compound & symmetry & system & method & remark & result & expt. \\
\hline
monoclinic ordered InP0.5Sb0.5 & Pm, no. 6 & In_P^0 (site 2 of 3), 24-atom cell & DFT (r2SCAN) & - & calculated highest occupied to lowest unoccupied eigenvalue gap 0.000 eV & - \\
Ba2Sc2O5 & Pbam & at 600 K & DFT (r2SCAN) & - & κ_lat (a axis) 2.7 W/m-K; b-axis lattice thermal conductivity 2.2 W/m-K; c-axis lattice thermal conductivity 2.3 W/m-K & - \\
orthorhombic W2Cr & Cmcm, no. 63 & - & DFT (r2SCAN) & - & density of states at the Fermi level 0.44 per eV per atom & - \\
3R-MoS2 & R3m & - & DFT (LDA) & - & calculated minimum vertical band gap 1.839 eV & - \\
orthorhombic Sc3Zn4Ga4 & Immm, no. 71 & - & DFT (r2SCAN) & - & elastic stiffness C11 98.7 GPa; elastic stiffness C12 68.6 GPa; elastic stiffness C13 66.5 GPa; elastic stiffness C22 183 GPa; elastic stiffness C23 45.1 GPa; elastic stiffness C33 188 GPa & - \\
tetragonal AlSbO4 & I4_1md, no. 109 & at 300 K & DFT (r2SCAN) & - & intragranular κ_lat along the a axis (grain size 100 nm) 14 W/m-K; intragrain lattice thermal conductivity along b for a grain size of 100 nm 14 W/m-K; lattice thermal conductivity along the c axis within a single 100 nm grain 16 W/m-K & - \\
monoclinic C2H6NiO6 & P2_1/c, no. 14 & - & hybrid DFT (HSE06) & - & calculated direct gap E_g^dir 6.03 eV & - \\
hexagonal Hf5Ga3 & P6_3/mcm, no. 193 & - & DFT (r2SCAN) & - & principal EFG component V_zz at the Ga site 5.67 ×10²¹ V/m²; EFG asymmetry parameter η at the Ga site 0.09; Ga quadrupolar coupling magnitude 23.4 MHz; highest NQR transition frequency for Ga 11.7 MHz & - \\
hexagonal RbCd(CO3)F & P-6m2, no. 187 & n-type carriers & r²SCAN with spin–orbit coupling & - & S at carrier concentration 1e+18 cm⁻³ and T = 900 K -529 uV/K; S at carrier concentration 1e+19 cm⁻³ and T = 900 K -333 uV/K; S at carrier concentration 1e+20 cm⁻³ and T = 900 K -152 uV/K & - \\
tetragonal Pr2MoO6 & I4_1/acd, no. 142 & - & DFT (r2SCAN) & 4f levels left out & calculated band gap 2.9 eV & - \\
Sr2MgUO6 & P21/c & Mg on U's site & r²SCAN with HSE06 band edges & - & N_unpaired (q = -1) 1; N_unpaired (q = -2) 2; N_unpaired (q = -3) 1; N_unpaired (q = -4) 0.00 & - \\
triclinic C2H6K3O8P & P-1, no. 2 & (010) slab, top layer O, then K, from the bulk band edges & hybrid DFT (HSE06) & - & E_vac − E_VBM 7.2 eV & - \\
tetragonal V4MnRu & P4/mmm, no. 123 & - & DFT (r2SCAN) & - & ΔE_f -0.3 eV per atom & - \\
a-O0.6667Si0.3333 & - & C_O, mean over sites & hybrid DFT (HSE06) & this method failed its lab check; a learned potential made the glass; HSE06 spreads holes too much in silica & (2+/+) thermodynamic transition level above the valence band edge 1.22 eV; (2+/+) thermodynamic transition level below the conduction band edge 6.28 eV; (+/0) thermodynamic transition level above the valence band edge 2.50 eV; (+/0) thermodynamic transition level below the conduction band edge 4.99 eV; (0/-) thermodynamic transition level above the valence band edge 5.18 eV; (0/-) thermodynamic transition level below the conduction band edge 2.31 eV & - \\
Ni2Ge & Pnma & - & MS1 & - & DOS within ~0.4 eV of E_F 0.448 states/eV per atom & - \\
tetragonal Nb3Al2 & P4/mbm, no. 127 & (310) slab & DFT (r2SCAN) & - & vacuum work function 4.2 eV & - \\
trigonal Al2VTe4 & P-3m1, no. 164 & - & r²SCAN+rVV10 & - & calculated band gap 0.6 eV & - \\
CuPt-ordered InAs0.5P0.5 & - & at 300 K & r²SCAN+rVV10 & - & force from third-order IFCs as % of that from second-order IFCs at classical thermal displacements 18; four-phonon percentage of the total scattering rate of heat-carrying phonons 32; off-diagonal contribution to lattice thermal conductivity in percent 0.00 & - \\
cubic CaTh3P3 & Pm-3m, no. 221 & - & DFT (r2SCAN) & - & calculated band gap 0.0 eV & - \\
orthorhombic HfZrCoNi & Amm2, no. 38 & - & DFT (r2SCAN) & - & bulk modulus B 148 GPa & - \\
Ta2B & I4/mcm & (321) surface & DFT (r2SCAN) & - & specific surface energy 3.5 J/m² & - \\
orthorhombic Ba4B2ON4 & Cmce, no. 64 & - & DFT (r2SCAN) & - & G-modulus 18.2 GPa; Young's modulus (Y) 49.5 GPa; Poisson's ratio ν 0.36; density 5.06 g/cc; inverse volume compressibility 58.6 GPa; A^U 2.4 & Ba4B2ON4 (orthorhombic): density = 5.081 g/cm³ (calculated from X-ray cell) \\
monoclinic C6H6N2O2S & P2_1/c, no. 14 & - & r²SCAN+rVV10 & - & energy above the ground-state hull 224 meV/atom; crystal binding energy relative to isolated atoms 4.88 eV per atom; density 1.66 g/cc & - \\
triclinic C10H5ClO3 & P-1, no. 2 & - & r²SCAN with spin–orbit coupling & - & energy separation of the spin-split valence bands 0.00 meV; k-linear spin-splitting coefficient of the valence band 0.00 eV Å; conduction-band spin splitting 0.00 meV; conduction-band spin-splitting constant α 0.00 eV Å & - \\